Calculated properties

| crystal | space group | system | method | remark | result |
|---|---|---|---|---|---|
| Ag2 Al1 B1 O4 | P21/c | - | DFT (r2SCAN) | - | E_form -1.9 eV/atom |
| Ag2 Ge1 S4 Sr1 | I-42m | - | DFT (r2SCAN) | - | E_form -0.9 eV/atom |
| As2 Ca1 O6 | R3 | - | DFT (r2SCAN) | - | E_form -1.8 eV/atom |
| Au1 Cs1 Hg1 Se2 | Cmme | - | MACE-MPA-0 (machine-learned potential) | - | frequency of the lowest Γ-point optical mode (negative values denote imaginary frequencies) 15.95 cm-1 |
| Ga1 Li1 S1 Te1 | I212121 | - | r²SCAN+rVV10 | - | highest principal lattice thermal conductivity (LTC) at 300 K from an r2SCAN phonon BTE calculation 5.71 W/mK |
| In16 O17(010) surface | Amm2 | - | DFT (r2SCAN) | perhaps lowered by a distortion | E_surf 0.8 J m-2 |
| Ga1 In5 S7 | P21/m | - | r²SCAN shifted to the HSE06 gap | - | computed onset energy in excess of the band gap Eg 0.61 eV; direct absorption onset at α = 10 μm⁻¹ 2.80 eV; α_dir(589 nm) 1.2 per μm; ideal PCE at 0.5 μm absorber thickness (direct transitions only) 16.6 % |
| Ac2 Cr1 Fe1 O6 | P4/mmm | - | r²SCAN+U shifted to the HSE06 gap | - | direct absorption onset at α = 1 μm⁻¹ 3.60 eV; computed onset energy in excess of the band gap Eg 0.24 eV; direct absorption onset at α = 10 μm⁻¹ 3.69 eV; α_dir(589 nm) 0.00 per μm; ideal PCE at 0.5 μm absorber thickness (direct transitions only) 0.8 % |
| Na1 O2 Sm1 | R-3m | - | hybrid DFT (HSE06) | 4f levels left out | computed minimum direct energy gap 5.67 eV; computed SOC-corrected band gap 5.62 eV |
| C2 Nb1 Ti1 | R-3m | - | DFT (r2SCAN) | - | bulk modulus K 286 GPa |
| Fe1 Ta2 W1 | P4/mmm | - | DFT (r2SCAN) | - | magnitude of the Ta spin magnetic moment with spin-orbit coupling 0.23 μB; magnitude of the Fe spin magnetic moment with spin-orbit coupling 1.84 μB; net spin magnetisation including spin-orbit coupling 1.00 μB per formula unit |
| Ga8BiAs7 | F-43m | - | DFT (r2SCAN) | - | computed VBM–CBM gap 0.2 eV |
| tetragonal CdZnTe2(100) [zincblende (110)] on top of tetragonal Zr3GeO8(101) | - | - | r²SCAN+rVV10 with HSE06 band edges | - | valence band offset Ev(CdZnTe2) − Ev(Zr3GeO8) 3.13 eV; conduction band offset Ec(CdZnTe2) − Ec(Zr3GeO8) -1.05 eV |
| Au3 B1 N20 O56(1-11) surface | P-1 | - | r²SCAN+rVV10 | perhaps lowered by a distortion | E_surf 0.3 J m-2 |
| La1 O1 Sb1 Zn1 | P4/nmm | substitutional magnesium impurity at the lanthanum site (Mg_La), at the chemical potential limit most favorable to the defect | r²SCAN with HSE06 band edges | - | defect formation energy E^f for a mid-gap Fermi level 1.21 eV |
| NbRhCoGa | F-43m | (110) surface, 4.3 Å film | hybrid DFT (HSE06) | doubtful: it includes the strain energy of another functional's geometry | E_surf 2.3 J m-2 |
| Au4HgSb12 | Im-3 | - | DFT (r2SCAN) | - | computed VBM–CBM gap 0.0 eV |
| Mg3 Pt7 | C2/m | - | DFT (r2SCAN) | - | absorptive part of the interband relative permittivity at 0.5 eV 99; absorptive part of the interband relative permittivity at 0.75 eV 78; absorptive part of the interband relative permittivity at 1 eV 60; absorptive part of the interband relative permittivity at 1.25 eV 37; absorptive part of the interband relative permittivity at 1.5 eV 29; absorptive part of the interband relative permittivity at 2 eV 20 |
| Hf1 O6 Pb2 Zr1 | R3 | - | optB88-vdW | - | E_form -2.8 eV/atom |
| K3VO3S | P21/m | - | DFT (r2SCAN) | - | E_form -2.2 eV/atom |
| scheelite-type NH4TcO4 | - | - | r²SCAN+rVV10 | - | vibrational Helmholtz energy A_vib at 50 K 177 meV per atom; vibrational Helmholtz energy A_vib at 100 K 175 meV per atom; vibrational Helmholtz energy A_vib at 200 K 165 meV per atom; vibrational Helmholtz energy A_vib at 298 K 150 meV per atom; vibrational Helmholtz energy A_vib at 600 K 78 meV per atom; vibrational Helmholtz energy A_vib at 1000 K -60 meV per atom |
| vanadium digermanide | I4/mmm | - | rMS-RPBEl | - | cell volume per atom 14 Å³ per atom |
| Al1 B1 Ga2 P4 | R3m | - | AM05 | - | cell volume per atom 18 Å³ per atom |
| rhombohedral MoS2(0001) on top of hexagonal Al5C3N(0001) | - | - | r²SCAN+rVV10 with HSE06 band edges | - | valence band offset Ev(MoS2) − Ev(Al5C3N) -0.17 eV; conduction band offset Ec(MoS2) − Ec(Al5C3N) -1.06 eV |